Computed values

Sb2S3 (P21/m, No. 11) by DFT-LDA => unit cell volume 238.7 Å³, number of atoms in the cell 10
AlAuTa (P4/nmm, No. 129) by r²SCAN => volume of the conventional unit cell (Z = 2) 102.4 Å³, volume per atom 17.06 Å³
ZnCoSi (P21/m, No. 11) by GGA-PBEsol => unit cell volume (Z = 2) 79.83 Å³
SnHg2SiAs4 (Fmm2, No. 42) by GGA-PBEsol => unit-cell volume 835.5 Å³, number of formula units Z 4
Al3Cu2 (I4/mmm, No. 139) by EAM (force field) => unit-cell volume 130.9 Å³, number of formula units Z 2
MnAg3Br8 (C2/m, No. 12) by r2SCAN+U+rVV10 => unit cell volume 649.7 Å³, number of atoms in the cell 24
PtGe4 (Ccce, No. 68) by PET-MAD-S 1.6 (machine-learned potential) => cell volume V 356.6 Å³, number of formula units Z 4, volume per atom 17.83 Å³
Sn2GaFe3 (P6/mmm, No. 191) by MACE-MPA-0 (machine-learned potential) => unit cell volume 102.1 Å³, number of formula units Z 1
InAlSSe (Pm) by PET-MAD-S 1.6+D3(BJ) (machine-learned potential) => conventional cell volume 203.9 Å³, number of formula units Z 2
NbNi2Si3 (R3m) by PET-OMat-S (machine-learned potential) => cell volume (hexagonal axes) 258.5 Å³, number of formula units Z 3
In3UI7 (P1) by r2SCAN+U => unit cell volume (Z = 1) 491.1 Å³
InCsO2 (R-3m, No. 166) by TM => volume of the unit cell (hexagonal axes, 12 atoms) 204.1 Å³
Cu4Ni (R-3m, No. 166) by GGA-PBEsol => volume of the unit cell (hexagonal axes, Z = 3) 165.7 Å³
URb2O4 (I4/mmm, No. 139) by GGA-PBE => volume of the unit cell (Z = 2) 273.6 Å³
Cd8Hg6Cu3La2 (R-3m, No. 166) by r²SCAN => cell volume (hexagonal axes) 1207 Å³, number of atoms in the cell 57
NiPt2Fe3 (P4/mmm, No. 123) by GGA-PBEsol => unit cell volume 75.65 Å³, number of atoms in the cell 6
PbSi2 (C2/m, No. 12) by PET-OMat-S (machine-learned potential) => cell volume V 316.4 Å³, number of formula units Z 4, volume per atom 26.37 Å³
GeSiO4 (Pmn21, No. 31) by MACE-MPA-0 (machine-learned potential) => volume of the unit cell 106.6 Å³, number of formula units Z 2
Ga6AsSb5 (Cm, No. 8) by r²SCAN => unit cell volume 666.9 Å³, number of atoms in the cell 24
HfRu (R-3m) by GGA-PBE => volume of the unit cell (hexagonal axes) 102.5 Å³, number of atoms in the cell 6, volume per atom 17.08 Å³
CoFCl (P21/m, No. 11) by rVV10 => cell volume V (6 atoms) 103.0 Å³
CdIr3V2 (P4/mmm, No. 123) by r²SCAN => conventional cell volume (Z = 1) 88.55 Å³
HfS (Fm-3m, No. 225) by r²SCAN => unit-cell volume (Z = 4) 136.5 Å³, volume per atom 17.06 Å³
SrBa2H3O3Br3 (R3, No. 146) by SevenNet-l3i5 (machine-learned potential) => unit cell volume (hexagonal axes, Z = 3) 796.9 Å³